Simulation summary

MACE-MPA-0 (machine-learned potential) gives Zn3MgO4 (Pmm2) a unit cell volume of 98.84 Å³, a number of formula units Z of 1 and a volume per atom of 12.35 Å³.
PET-OMAD-S+D3(BJ) (machine-learned potential) predicts that BeIBr (Ima2) has a unit cell volume (12 atoms) of 331.8 Å³.
r2SCAN predicts that SnCl3 (R-3) has a unit cell volume (hexagonal axes, Z = 6) of 745.9 Å³.
PET-MAD-S 1.6 (machine-learned potential) predicts that InAlY2O6 (Cm) has a unit cell volume of 766.4 Å³ and a number of formula units Z of 6.
PBEsol predicts that NbMoCr3C2 (Cm) has a unit cell volume (14 atoms) of 147.5 Å³ and a volume per atom of 10.54 Å³.
PET-OMat-S (machine-learned potential) predicts that Ti2MoCu (P4/mmm) has a unit cell volume (Z = 1) of 61.08 Å³.
r2SCAN gives Ru3Ta2La (P4/mmm) a unit cell volume (Z = 1) of 107.5 Å³.
r2SCAN predicts that In2TeO6 (P321) has a unit cell volume (Z = 3) of 334.0 Å³.
r2SCAN gives Hf3SiO (Cmcm) a unit cell volume (Z = 4) of 316.2 Å³.
SevenNet-0 (machine-learned potential) predicts that BiAgSr (P63mc) has a unit cell volume (Z = 2) of 178.1 Å³.
MACE-MPA-0 (machine-learned potential) gives InZrSeS (R3m) a unit cell volume (hexagonal axes) of 293.4 Å³ and a number of atoms in the cell of 12.
PET-OMat-S (machine-learned potential) predicts that AgCu3V6 (Amm2) has a unit cell volume of 269.3 Å³, a number of formula units Z of 2 and a volume per atom of 13.47 Å³.
PBEsol gives ScSrAs (P4/nmm) a unit cell volume of 167.8 Å³ and a number of atoms in the cell of 6.
r2SCAN gives FeB-type ZrSi a unit cell volume of 141.3 Å³, a number of formula units Z of 4 and a volume per atom of 17.66 Å³.
r2SCAN+D3(BJ) predicts that HfS2 (R-3m) has a unit cell volume (hexagonal axes) of 205.7 Å³ and a number of formula units Z of 3.
WC predicts that SnS2 (I-42d) (remark: doubtful: it relaxed to a cell whose proportions differ from the given one's by over 8%) has a unit cell volume of 329.2 Å³ and a number of formula units Z of 4.